Crystal & Symmetry & Theory & Remark & Result \\
\hline
Rb2LuAgCl6 & Fm-3m & SCAN0 & - & conventional cell volume (40 atoms) 1156 Å³; volume per atom 28.90 Å³ \\
nickel oxide Ni₅O₈ & C2/m & PBEsol & not the ground state; doubtful & conventional cell volume 239.7 Å³; number of formula units Z 2; volume per atom 9.219 Å³ \\
Nb₄Co₃ intermetallic & P6/mmm & LDA & - & conventional cell volume (7 atoms) 96.93 Å³; volume per atom 13.85 Å³ \\
strontium tetraborate & P2₁2₁2 & r²SCAN & - & conventional cell volume 200.4 Å³; number of formula units Z 2 \\
LuPdPb intermetallic & P6̄2m & PBEsol & - & conventional cell volume 191.1 Å³; number of formula units Z 3 \\
Co3O4 & Fd-3m & r²SCAN & - & conventional cell volume (Z = 8) 520.8 Å³; volume per atom 9.300 Å³ \\
DySbOSe₂ & Pmn2₁ & r²SCAN & - & conventional cell volume 229.2 Å³; number of atoms in the cell 10 \\
Ag3SbSe4 & I-42m & r2SCAN+rVV10 & - & conventional cell volume 434.1 Å³; number of atoms in the cell 16 \\